Simulation summary

| Crystal | Space group | System | Method | Calculated band gap in the presence of spin-orbit coupling [eV] |
|---|---|---|---|---|
| Al18AsN17 | I-42d, No. 122 | - | HSE06 | 3.18 |
| Ge0.973C0.027 | Fd-3m, No. 227 | random solid solution | HSE06 | 0.50 |
| Sc2CoCuSn2 | P3m1 | - | r²SCAN | 0.00 |
| ScNi4Sn | F-43m | - | r²SCAN | 0.00 |
| lutetium actinium selenide LuAcSe2 | R-3m, No. 166 | - | HSE06 | 0.00 |
| copper hafnium telluride Cu3HfTe4 | P-43m, No. 215 | - | r²SCAN+rVV10 | 0.00 |
| Rb3K4LiI8 | R-3m | - | r²SCAN+rVV10 | 4.01 |
| yttrium bismuth selenide Y7BiSe5 | Cmcm, No. 63 | - | r²SCAN+rVV10 | 0.00 |